r²SCAN gives TiCu$_{4}$Au in F$\bar{4}$3m, cubic a reflectivity at 450 nm of 60 %, a reflectivity at 550 nm of 52 %, a reflectivity at 633 nm of 55 % and a reflectivity at 650 nm of 54 %.
r²SCAN with independent particles and HSE06's gap predicts that Ba$_{3}$Sr$_{2}$Ti$_{5}$O$_{15}$ in C2/m, monoclinic (structure relaxed at the r²SCAN level) has a high-frequency dielectric constant ε$_{∞}$ of 5.18.
r²SCAN+rVV10 gives AgMg$_{2}$AlTe$_{4}$ in I$\bar{4}$2m, tetragonal an ω$_{max}$ of 326 cm-1, a maximum longitudinal phonon frequency at the Gamma point of 326 cm-1, a phonon band centre of 153 cm-1, a Debye temperature from the mean lattice vibrational frequency of 293 K, a largest gap in the vibrational density of states (VDOS) of 97 cm-1 and a ZPE of 28.4 meV per atom.
r²SCAN with HSE06 band edges gives chromium substituting for gallium in Ga$_{3}$AlP$_{4}$ in I$\bar{4}$2m, tetragonal (2a site at x = 0, y = 0, z = 0, growth conditions giving the lowest defect formation energy) a formation energy at the VBM for charge state +1 of 0.86 eV, a formation energy at the VBM for charge state 0 of 1.50 eV, a formation energy at the VBM for charge state -1 of 2.86 eV and a formation energy at the VBM for charge state -2 of 4.95 eV.
r²SCAN gives the (10$\bar{1}$2) surface of Sc$_{2}$MgN in P6$_{3}$/mmc, hexagonal a work function φ of 3.38 eV.
r²SCAN gives CoAuAg$_{2}$ in R3m, rhombohedral (lattice fixed to that of PtAuAg$_{2}$) an electronic DOS in a window of about ±0.2 eV centered on the Fermi energy of 0.460 states/eV per atom, an average Fermi velocity of 6.235 10⁵ m/s, a spin polarization ratio near the Fermi energy of -42.42 % and a maximum local spin moment of 2.158 Bohr magnetons.
r²SCAN gives half-Heusler VRuSb in F-43m a pressure derivative of the band gap of -3.4 meV/GPa, a calculated slope of E$_{g}$ versus the natural logarithm of volume of 0.59 eV, a calculated change in the smallest direct energy gap per unit volumetric strain of -0.98 eV and a modulus of hydrostatic compression of 176 GPa.
HSE06 predicts that HoIrF$_{7}$ in P2$_{1}$, monoclinic (remark: 4f levels left out) has a calculated band gap of 2.19 eV.
r²SCAN predicts that YbNiGe in Pnma has an electronic density of states N(E$_{F}$) with SO coupling of 1.83 per eV per atom.
r²SCAN+rVV10 gives Sb$_{8}$Se$_{92}$ glass (remark: a learned potential made the glass; this method failed its lab check; its conductivities tend to be low) an Allen–Feldman κ at 600 K of 0.131 W/m-K.
r²SCAN+rVV10 predicts that C16H12Cl2CuN2O6 in P-1 has a distance to the convex hull of 440 meV per atom, an E$_{coh}$ per atom of 4.89 eV per atom and a volumetric mass density of 1.94 g cm⁻³.
r²SCAN gives MnAl$_{4}$ in Cmcm, orthorhombic a rigidity modulus of 62 GPa and an elastic modulus (E) of 151 GPa.
HSE06 predicts that Mg$_{4}$HgS$_{5}$ in R3m, rhombohedral has a largest eigenvalue of the κ$_{l}$ tensor at 300 K (HSE06 + BTE) of 10.69 W/m-K and a HSE06 isotope effect P = κ$_{pure}$/κ$_{nat}$ − 1 on the lattice thermal conductivity at 300 K of 4.2 %.
r²SCAN predicts that MnRh$_{2}$Al$_{3}$ in P4/mmm, tetragonal ((001) biaxial strain, ε = +1.5%) has a volume per atom of 13.5 Å3/atom.
GGA-PBEsol gives W$_{2}$IrNi in P4/mmm, tetragonal (lattice fixed to that of W$_{2}$IrRh) a calculated band gap of 0.00 eV.
PBEsol+DMFT at 600 K with a fixed double counting, paramagnetic gives La$_{2}$Fe$_{4}$AlSi$_{3}$ in Amm2, orthorhombic (double counting: fixed, bands: pbesol, kelvin: 600) an E$_{g}$ (DMFT, paramagnetic) of 0.0 eV, a m*/m$_{band}$ (DMFT) of 2.34, a linear specific-heat coefficient γ (DMFT, per f.u.) of 86.9 mJ/(mol K²), a max. long-lived local moment m$_{z}$ (DMFT, PM phase) of 1.15 Bohr magnetons and a largest DMFT instantaneous on-site magnetic moment (z component) of 2.07 Bohr magnetons.